crystal; symmetry; case; method; calculated energy band gap [eV]
Mg2Cd3SSe4; R3m; (11-20) face, 8.4 Å film; DFT (PBEsol); 1.9